Computed values

HfTaNb (Imma) by HSE06 hybrid DFT -> unit-cell volume 238.2 Å³, number of formula units Z 4
Cd₂HgTe₃ (I4̄m2) by vdW-DF2 -> unit-cell volume (Z = 2) 477.3 Å³